Calculated properties

* augelite Al$_2$PO$_7$H$_3$, p-type conduction: r2SCAN + SOC highest power factor over relaxation time (300 K) 11 ×10¹⁰ W/(m K² s), highest power factor over relaxation time (600 K) 16 ×10¹⁰ W/(m K² s), highest power factor over relaxation time (900 K) 19 ×10¹⁰ W/(m K² s)
* Cl6K4Zn (R-3c): r2SCAN+rVV10 formation energy -2.07 eV per atom
* ordered BeHg$_2$Te$_{0.5}$Se$_{2.5}$ (#8): HSE theoretical smallest direct gap 1.029 eV
* Pa$_4$Ce$_6$O$_{19}$ (#8): r²SCAN states at Fermi level with spin-orbit coupling 0.70 per eV per atom
* TlAlB$_2$O$_6$ (#148): r2SCAN shifted to the HSE06 gap refractive index at 589 nm (across c) 1.97, refractive index at 589 nm (along c) 1.87
* CrLi$_6$Cl$_8$ (#139): r2SCAN+U shifted to the HSE06 gap refractive index at long wavelengths 1.70, electronic permittivity 2.87, refractive index at 589 nm 1.72, birefringence at long wavelengths 0.015, birefringence at 589 nm 0.013, Abbe number 37
* AlAgZr (#62): r²SCAN colour CIELAB (L*) 77, colour CIELAB (a*) 2, colour CIELAB (b*) 3, colour CIELAB (C*) 3
* CsRe(H3PO4)(HPO4)2 (P-1): r²SCAN largest spin moment within a sphere 0.67 μB
* C$_6$H$_6$N$_4$O$_3$Pb (#2), conduction electrons: HSE06 + SOC (remark: The electrons are so heavy that they may hop rather than move in bands, which the calculation assumes) highest power factor over relaxation time (300 K) 7.0 ×10¹⁰ W/(m K² s), highest power factor over relaxation time (600 K) 7.0 ×10¹⁰ W/(m K² s), highest power factor over relaxation time (900 K) 5.9 ×10¹⁰ W/(m K² s)
* Ta$_2$MgBa$_3$O$_9$ (#164): revPBE lattice constant a 5.866 Å, lattice constant c 7.205 Å [experimental value: a = 5.773, c = 7.094 Å (hexagonal perovskite, B-site ordered, ceramic, powder XRD)]
* Al$_5$RhNi$_4$ (#123): r²SCAN electrons per atom (filled shells, Ni 3d) 9.0, band centre from the Fermi level (filled shells, Ni 3d) -2.41 eV, electrons per atom (filled shells, Rh 4d) 8.5, band centre from the Fermi level (filled shells, Rh 4d) -3.44 eV, electrons per atom (filled shells, Al 3p) 2.3, band centre from the Fermi level (filled shells, Al 3p) -4.60 eV
* AgRbSe$_4$ (#19): r2SCAN+rVV10 shear modulus 11.0 GPa, Young's modulus 27.8 GPa, Poisson ratio 0.27, density 4.99 g/cm³, hydrostatic bulk modulus 19.4 GPa, universal anisotropy index 0.41
* CeSeBr (P21/c): r2SCAN+rVV10 other spins edge below the valence band top 1.15 eV, other spins edge above the conduction band bottom 0.68 eV
* SrAgBiS3 (P21/m): r2SCAN shifted to the HSE06 gap + SOC refractive index at long wavelengths 2.87, electronic permittivity 8.25, refractive index at 589 nm 3.34, birefringence at long wavelengths 0.101, birefringence at 589 nm 0.193, onset of direct absorption at 1 per μm 1.82 eV
* Cu$_3$Pd$_{13}$ (#38), neutral copper vacancy (V$_{\mathrm{Cu}}$) (next to 1 Cu and 11 Pd), 32 atoms/cell: r²SCAN mean outward shift of the defect site's first shell of neighbours -0.017 Å, largest shift of a host atom 0.033 Å
* AgCuGa (P-6m2): r2SCAN+D3(BJ) density of states within about 0.4 eV of the Fermi level 0.274 states/eV per atom